Compound	Space group	Method	mh (∥ ab) [m0]	Hole effective mass along [001] [m0]
NaSbSeS	R3m	DFT-r2SCAN	0.70	2.1